Simulation summary

BeIn$_{8}$Te$_{16}$Y$_{7}$ (#5)
functional: r²SCAN
cell volume V (64 atoms): 2125 Å³

C$_{2}$GeSi (#115)
functional: GFN1-xTB (tight binding)
cell volume V: 47.08 Å³
number of formula units Z: 1

hexagonal close-packed Li
functional: PBEsol
cell volume V: 40.13 Å³
number of atoms in the cell: 2
volume per atom: 20.07 Å³

Co$_{2}$Ga$_{3}$Mg$_{2}$ (#12)
functional: PET-OMat-S (machine-learned potential)
cell volume V: 219.3 Å³
number of formula units Z: 2

AsScSr (#129)
functional: r²SCAN
cell volume V: 178.3 Å³
number of atoms in the cell: 6

Ba$_{2}$NSbZn (#123)
functional: SevenNet-l3i5 (machine-learned potential)
cell volume V: 154.2 Å³
number of atoms in the cell: 5

CdMgS$_{4}$Zn$_{2}$ (#8)
functional: HSE06
cell volume V (16 atoms): 350.8 Å³
volume per atom: 21.93 Å³

BiSbSc$_{8}$Te$_{6}$ (#42)
functional: PBEsol
cell volume V (64 atoms): 1600 Å³

Rb3Ca2SnCl9 (P-3m1)
functional: r2SCAN+rVV10
cell volume V: 472.0 Å³
number of formula units Z: 1

GaAlTeSe2 (Cc)
functional: r2SCAN+rVV10
cell volume V (20 atoms): 533.4 Å³

BeO$_{3}$Zn$_{2}$ (#44)
functional: SCAN+rVV10
cell volume V (12 atoms): 118.1 Å³
volume per atom: 9.842 Å³

cubic LaAlO3 (Pm-3m)
functional: PBE
cell volume V (5 atoms): 55.40 Å³
volume per atom: 11.08 Å³

Al$_{3}$Ge$_{2}$NbO$_{14}$Sr$_{3}$ (#150)
functional: SevenNet-0 (machine-learned potential)
cell volume V (23 atoms): 313.7 Å³

B$_{7}$Co$_{12}$Hf$_{2}$ (#174)
functional: r²SCAN
cell volume V (21 atoms): 196.3 Å³

AsB$_{7}$F$_{56}$Sn$_{16}$ (#8)
functional: r2SCAN+rVV10
cell volume V: 2461 Å³
number of formula units Z: 2

GeSbS (Pnna)
functional: HSE06+D3
cell volume V: 632.4 Å³
number of formula units Z: 8

Ag$_{2}$CuSc (#99)
functional: vdW-DF2
cell volume V: 76.59 Å³
number of atoms in the cell: 4

Ca2IrRhGa (C2)
functional: r²SCAN
cell volume V: 203.2 Å³
number of formula units Z: 2

AsRh (#198)
functional: PBE
cell volume V: 124.3 Å³
number of atoms in the cell: 8

K12BaY13BiS25 (P1)
functional: r²SCAN
cell volume V (Z = 1): 1371 Å³

Ca$_{2}$GeIn$_{6}$Si (#38)
functional: r²SCAN
cell volume V: 529.0 Å³
number of formula units Z: 2

GaInO$_{4}$Zn (#160)
functional: LDA
cell volume V (hexagonal axes, 21 atoms): 238.8 Å³

NNiTi$_{5}$ (#36)
functional: r²SCAN
cell volume V (28 atoms): 398.4 Å³
volume per atom: 14.23 Å³

C$_{3}$Cr$_{7}$ (#62)
functional: revTPSS
cell volume V (40 atoms): 366.4 Å³
volume per atom: 9.160 Å³

B2 GaRu (#221)
functional: revPBE
cell volume V: 28.48 Å³
number of atoms in the cell: 2
volume per atom: 14.24 Å³

Ba$_{2}$Cu$_{5}$F$_{14}$ (#15)
functional: r²SCAN
cell volume V (Z = 4): 1108 Å³
volume per atom: 13.19 Å³

Cu3NiSe4 (P-43m)
functional: HSE06
cell volume V: 176.9 Å³
number of atoms in the cell: 8

Ta5Al (Cmmm)
functional: SevenNet-l3i5 (machine-learned potential)
remark: doubtful: it relaxed to a cell whose proportions differ from the given one's by over 8%
cell volume V (12 atoms): 214.4 Å³
volume per atom: 17.86 Å³

Al$_{2}$AsIn$_{4}$Sb$_{5}$ (#156)
functional: TM
cell volume V: 377.9 Å³
number of atoms in the cell: 12
volume per atom: 31.49 Å³

AlGa$_{4}$In$_{2}$P$_{7}$ (#44)
functional: r2SCAN+rVV10
cell volume V (28 atoms): 604.5 Å³

K2IBr3 (C2/m)
functional: mBEEF
cell volume V: 499.2 Å³
number of atoms in the cell: 12

NaZnSO4F (C2/c)
functional: HSE06
cell volume V: 378.9 Å³
number of formula units Z: 4